Simulation summary

Calculations on Sc2MgSn3 (space group C2/c) with r2SCAN yield a hull distance of 58 meV/atom, an atomization energy per atom of 3.73 eV atom⁻¹, a N(E_F) of 0.44 per eV per atom, a γ_band of 6.18 mJ/(mol K²), a mass density of 5.68 g/cm³ and a DFT+SOC formation energy of -0.473 eV atom⁻¹.